DFT results

VPd2Pb (space group Fm-3m) by DFT (PBE) (remark: not the ground state) => cell volume (Z = 4) 281.1 Å³